Computed values

Cu7ZnSi2 [I4/mmm]
functional: r2SCAN
reflectance (450 nm): 52 %
reflectance (550 nm): 81 %
reflectance (633 nm): 85 %
reflectance (650 nm): 85 %

P42/mnm RuO2(100) on Im-3m Mo(110), fit 2
functional: r2SCAN+rVV10
work of separation: 4.88 J/m²
shortest distance across: 2.04 Å
contact potential: 1.11 eV